Calculated properties

Crystal	Space group	System	Functional	Remark	Result	measured
orthorhombic Al₃P₂N	Cmc2₁	-	PBEsol	-	mean atomic volume 16.3 Å³ per atom	-
K3Tl7Cl10	Cm	-	HSE06	-	calculated E_gap 3.68 eV	-
U2O3Cl4	C2/m	-	r2SCAN+rVV10	-	formation energy -2.75 eV atom⁻¹	-
Ti₂CSn MAX phase	-	-	WC	-	density of electronic states g(E) within roughly 0.2 eV on either side of the Fermi level 0.455 states/eV per atom	-
trigonal HgCd₂S₃	P3m1	under biaxial strain of +2% in the (0001) plane, other dimensions fixed	PBEsol	-	directional harmonic mean hole mass ⟨1/m_h*⟩⁻¹ 0.124 m₀; E_strain 7.877 meV per atom; direction-averaged in-plane stress σ_ip (positive for tension) 2.601 GPa	-
cubic CoI₂ (cobalt(II) iodide)	I4̄3m	-	r2SCAN+U	-	crystal density 3.47 g/cc; energy above the convex hull of competing phases -287 meV per atom	CoI2 (P-3m1): density = 5.68 g/cm³ (288 to 298 K)
hexagonal SnTi₂	P6₃/mmc	-	r2SCAN	-	crystal density 6.34 g/cc; cohesive energy (E_coh) 4.40 eV atom⁻¹; density of states at the Fermi energy 0.35 per eV per atom	-
HfNbSi2	P4/mmm	-	PBEsol	without LO-TO splitting	top zone-centre optical mode 388 1/cm	-
Si: silicon with 2 C and 2 O added, structure b14e8a	-	-	PBEsol	-	relative energy (starting structure = 0) -0.13 eV	-
monoclinic ordered Hf₀.₅Zr₀.₅S₂	C2/m	2D sheet, N = 2 layers	PET-OMAD-S+D3(BJ) (machine-learned potential)	-	cleaving energy 0.71 J/m²	-
cubic Pd₃Y₄	I4̄3d	-	PBEsol	-	mean atomic volume 23.2 Å³ per atom	-
orthorhombic InKGeTe₄	I222	-	r2SCAN+rVV10	-	crystal density 4.76 g/cc; energy above the convex hull of competing phases 16 meV per atom; cohesive energy (E_coh) 3.03 eV atom⁻¹	-
BaSrZn2O4	Amm2	-	a learned potential, harmonic, on a structure that the potential relaxed and DFT didn't	-	MLIP-predicted lowest ω_opt(Γ) (< 0 if imaginary) 34 1/cm; highest Γ-point phonon frequency without LO-TO splitting (machine-learning potential) 677 1/cm; MLIP-predicted frequency of the softest cell-doubling mode (negative for an unstable mode) -23 1/cm; imaginary soft-mode frequency from an ML potential (most negative value, 0 if none) -23 1/cm; maximum phonon frequency (machine-learning potential) 699 1/cm	-
hexagonal In₉Ir₂Ba	P6/mmm	-	PBEsol	-	crystal density 8.86 g/cc; density of states at the Fermi energy 0.17 per eV per atom	-
rhombohedral Bi₂PbCd	R3̄m	-	PBE	-	total magnetic moment per atom 0.00 Bohr magnetons per atom	-
monoclinic OsZnO₄	P2/c	-	PBEsol	-	density of electronic states g(E) within roughly 0.4 eV on either side of the Fermi level 0.596 states/eV per atom; G_VRH 60.62 GPa; E_Hill 160.9 GPa; VRH Poisson's ratio 0.327; longitudinal wave velocity of the polycrystalline aggregate 5.375 km/s; polycrystalline shear wave velocity 2.723 km/s	-